First-principles data

According to DFT (r2SCAN), a (010)-oriented Zn<sub>4</sub>MnS<sub>5</sub> surface (space group Cm) (terminated by Zn<sub>4</sub>MnS<sub>5</sub> over Zn<sub>4</sub>MnS<sub>5</sub>) has a moment within spheres of topmost atoms (Mn) of 4.15 μB.
At the DFT (r2SCAN) level, a (111)-oriented Heusler Rh<sub>2</sub>MnSn surface (terminated by a half layer of Mn over Rh) shows a moment within spheres of topmost atoms (Mn) of 4.19 μB and a moment within spheres of topmost atoms (Rh) of 0.16 μB.